| Formula | Symmetry | System | Method | Surface EA [eV] |
|---|---|---|---|---|
| antifluorite Mg2Ge | Fm-3m | (111) surface, 3.7 Å film | HSE06@PBE | 2.6 |
| LuAuSn | F-43m | (110) surface, 4.6 Å film | DFT-PBE | 3.2 |